Compound & Space group & Case & Theory & Remark & Result \\
\hline
orthorhombic NiPt$_{2}$ & #71 & - & r2SCAN meta-GGA & - & logarithmic derivative of the magnetic moment with respect to volume 0.97; modulus of hydrostatic compression 241 GPa \\
trigonal CaSn$_{2}$Te$_{3}$ & #164 & (11$\bar{2}$0) facet, 4.5 Å thin film & r2SCAN meta-GGA & - & surface ionisation energy 5.14 eV \\
tetragonal Ti$_{2}$Mo$_{2}$Ru & #139 & (112) facet & r2SCAN meta-GGA & - & specific surface energy 2.97 J/m2 \\
amorphous Ta58Zr42 oxide & - & - & r²SCAN+rVV10 & a learned potential made the glass & average O Born effective charge Z* -2.54 e; average Ta Born effective charge Z* 6.07 e; average Zr Born effective charge Z* 5.42 e \\
orthorhombic Cs$_{2}$Li$_{4}$BiSb & #25 & - & r²SCAN+rVV10 shifted to the HSE06 gap & - & computed absorption onset relative to the band gap 0.62 eV; direct absorption edge (α = 10 μm⁻¹) 2.27 eV; absorption coefficient at 589 nm from direct transitions 5.9 per μm; ideal PCE at 0.5 μm absorber thickness (direct transitions only) 20.5 % \\
orthorhombic Ti$_{6}$PdC$_{4}$ & #63 & - & r2SCAN meta-GGA & - & (ρλ)_max (worst transport axis) 49.7 ×10⁻¹⁶ Ω m² \\
triclinic C$_{13}$H$_{8}$CuN$_{4}$O$_{6}$ & #2 & - & r²SCAN+rVV10 & - & cell volume per atom 9.7 Å³ per atom \\
AlFeB2O6 & R-3 & - & DFT (PBEsol) & not the ground state & K$_{0}$ 200 GPa \\